DFT results

Mn$_{3}$ZnC$_{2}$ (manganese zinc carbide) [P6$_{3}$/mmc]; r2SCAN; calculated band gap: 0.00 eV
PbCuF$_{4}$ (lead copper fluoride) [I4/mcm]; HSE06; sizes of the largest moments within atomic spheres (Cu): 0.81 μB